First-principles data

Crystal, Space group, Theory, Root-mean-square Fermi speed ⟨v_F²⟩^(1/2) [10⁵ m/s], ωp (E ∥ a) [eV], Drude plasma frequency for E ∥ b [eV], c-axis plasma frequency [eV]
tetragonal CaIrSi₃, "I4mm, tetragonal", DFT-r2SCAN, 5.90, 4.14, 4.14, 4.86